We ran r2SCAN meta-GGA on the (10-10) face of La5Si3O13 (P63/m, hexagonal) (terminated by a half layer of O, with La beneath) and found that its out-of-plane displacement of outer oxygen atoms (positive away from the slab centre) is -0.41 Å. We ran r2SCAN meta-GGA on the (3-2-12) face of Re4Al3 (R-3, rhombohedral) and found that its E_vac − E_F is 4.6 eV. We ran r2SCAN+rVV10 on C3H10CaCl2N2O4 (P-1, triclinic) and found that its single-crystal elastic constant C45 is -1.0 GPa, its single-crystal elastic constant C46 is -2.1 GPa and its single-crystal elastic constant C56 is 2.0 GPa. We ran DFT (PBEsol) on Rb6Te2SeS (P3, trigonal) and found that its C13 is 10.07 GPa, its C33 is 24.69 GPa, its C44 is 10.05 GPa, its Poisson's ratio (Voigt–Reuss–Hill average) is 0.269, its isotropic aggregate V_P is 2.688 km/s and its v_t (polycrystal) is 1.512 km/s. When TlLuP2S6 (P21, monoclinic) is calculated with r2SCAN meta-GGA, the hole mass 5° off the a-axis is 0.59 m₀, the b-axis hole mass m_h,b is 4.8 m₀ and the m_h* (5° from c*) is 8.0 m₀. When TlPb2InBr6 (R3, rhombohedral) is calculated with r2SCAN+rVV10, the first-neighbor distance r(Pb–Br) is 2.96 Å, the first-neighbor distance r(In–Br) is 3.28 Å and the first-neighbor distance r(Tl–Br) is 3.31 Å. When LiY5S8 (I-4) is calculated with r2SCAN meta-GGA, the formation enthalpy is -2.3 eV atom⁻¹. When VOF2 (P1, triclinic) is calculated with HSE06 hybrid DFT, the magnitude of the largest V magnetic moment within atomic spheres is 1.43 μB and the magnitude of the largest O magnetic moment within atomic spheres is 0.17 μB.